Formula	Space group	Method	Remark	Result	observed
monoclinic YBiCoS$_{5}$	P2$_{1}$	r²SCAN+rVV10	-	D$_{calc}$ 5.32 g/cc; energy relative to competing phases 96 meV atom⁻¹; energy of cohesion 4.40 eV atom⁻¹	-
LiTiV2F15	P21	r²SCAN+U+rVV10	-	D$_{calc}$ 3.27 g/cc; energy relative to competing phases 27 meV atom⁻¹	-
Sc2SbPO6	R3m	DFT-r2SCAN	-	D$_{calc}$ 3.845 g/cc; mean NN distance 1.864 Å; lattice constant a 5.781 Å; lattice constant c 15.15 Å; ⟨d$_{NN}$⟩ (P site, 3-fold coordination) 1.655 Å	-
hexagonal AgAl$_{3}$	P6$_{3}$/mmc	DFT-r2SCAN	-	D$_{calc}$ 4.383 g/cc; mean NN distance 2.635 Å; lattice constant a 4.513 Å; lattice constant c 8.112 Å; ⟨d$_{NN}$⟩ (Ag site, 11-fold coordination) 2.806 Å	-
monoclinic SrCuZnF$_{7}$	P2$_{1}$/c	DFT-r2SCAN	-	D$_{calc}$ 4.49 g/cc; energy relative to competing phases -10 meV atom⁻¹; energy of cohesion 4.06 eV atom⁻¹	-
trigonal W$_{2}$VSe$_{4}$Te$_{2}$	P3m1	r²SCAN+rVV10	-	D$_{calc}$ 7.993 g/cc; mean NN distance 2.584 Å; lattice constant a 3.380 Å; lattice constant c 20.79 Å; ⟨d$_{NN}$⟩ (V site, 6-fold coordination) 2.656 Å	-
orthorhombic ZrMoN$_{2}$	Pnma	DFT-r2SCAN	-	D$_{calc}$ 8.11 g/cc; energy relative to competing phases -34 meV atom⁻¹; energy of cohesion 6.51 eV atom⁻¹; N(E$_{F}$) 0.29 per eV per atom	-
rhombohedral CeB$_{2}$C	R$\bar{3}$m	DFT-r2SCAN	-	D$_{calc}$ 6.06 g/cc; energy relative to competing phases -29 meV atom⁻¹; energy of cohesion 6.59 eV atom⁻¹; N(E$_{F}$) 0.54 per eV per atom	-
amorphous Ge$_{10}$S$_{74}$Se$_{5}$Te$_{11}$	-	r²SCAN+rVV10	a learned potential made the glass	material density 2.886 g/cc; Young's modulus 12.957 GPa; CN_avg 2.223; average bond length 2.225 Å; formation energy per atom -0.001 eV atom⁻¹	-
trigonal HfTiInN	P$\bar{3}$m1	DFT-r2SCAN	-	D$_{calc}$ 9.46 g/cc; energy relative to competing phases 15 meV atom⁻¹; energy of cohesion 5.72 eV atom⁻¹; N(E$_{F}$) 0.41 per eV per atom	-
monoclinic CuIrO$_{3}$	P2/m	DFT-r2SCAN	-	D$_{calc}$ 9.00 g/cc; energy relative to competing phases 82 meV atom⁻¹; energy of cohesion 4.70 eV atom⁻¹; N(E$_{F}$) 0.34 per eV per atom	-
tetragonal ordered In$_{0.5}$Al$_{0.5}$Sb	I$\bar{4}$2d	r²SCAN+rVV10	-	D$_{calc}$ 5.05 g/cc; energy relative to competing phases -2 meV atom⁻¹; energy of cohesion 3.22 eV atom⁻¹	-
Ga2Se	P-3	r²SCAN+rVV10	-	D$_{calc}$ 5.29 g/cc; energy relative to competing phases 57 meV atom⁻¹; energy of cohesion 3.32 eV atom⁻¹; N(E$_{F}$) 0.13 per eV per atom	Ga2Se (phase not stated): density = 5.02 g/cm³
rhombohedral CaSnO$_{3}$	R$\bar{3}$	DFT-r2SCAN	-	D$_{calc}$ 5.14 g/cc; energy relative to competing phases 13 meV atom⁻¹; energy of cohesion 5.26 eV atom⁻¹	CaSnO3 (perovskite type, Pnma): density = 5.572 g/cm³ (X-ray cell volume)
tetragonal NbS	P4/nmm	r²SCAN+rVV10	-	D$_{calc}$ 6.59 g/cc; energy relative to competing phases 214 meV atom⁻¹; energy of cohesion 5.88 eV atom⁻¹; N(E$_{F}$) 0.61 per eV per atom	-
Mn3WO6	R-3	r²SCAN+U	-	D$_{calc}$ 6.18 g/cc; energy relative to competing phases 14 meV atom⁻¹	-
amorphous Ge36Ga13Te40.8Se10.2	-	a learned potential	-	mass density ρ$_{m}$ 5.177 g/cc; atom density 32.703 atoms/nm³; ⟨CN⟩ 3.186	-
tetragonal YCu$_{2}$ScTe$_{4}$	I$\bar{4}$	r²SCAN+rVV10	-	D$_{calc}$ 5.11 g/cc; energy relative to competing phases 241 meV atom⁻¹; energy of cohesion 4.10 eV atom⁻¹	-
orthorhombic Ni$_{2}$Pd$_{3}$Au	Pmma	DFT-r2SCAN	-	D$_{calc}$ 12.56 g/cc; energy relative to competing phases 20 meV atom⁻¹; energy of cohesion 4.20 eV atom⁻¹; N(E$_{F}$) 0.63 per eV per atom	-
GdMg11FeSi11O36	Pm	DFT-r2SCAN	-	D$_{calc}$ 4.48 g/cc; energy relative to competing phases 278 meV atom⁻¹; energy of cohesion 5.79 eV atom⁻¹	-
BaSrCaWO6	Cm	DFT-r2SCAN	-	D$_{calc}$ 6.29 g/cc	-
Li2YAtO6	R-3	DFT-r2SCAN	-	D$_{calc}$ 5.52 g/cc; ΔH$_{f}$ (incl. SOC) -1.686 eV atom⁻¹	-
orthorhombic Ag$_{2}$GeTe$_{2}$S	Cmc2$_{1}$	DFT-r2SCAN	-	D$_{calc}$ 5.69 g/cc; energy relative to competing phases 48 meV atom⁻¹; energy of cohesion 2.97 eV atom⁻¹	-
monoclinic Sr$_{2}$AlIrS$_{5}$	P2$_{1}$/c	DFT-r2SCAN	-	D$_{calc}$ 4.26 g/cc; energy relative to competing phases 80 meV atom⁻¹; energy of cohesion 4.77 eV atom⁻¹	-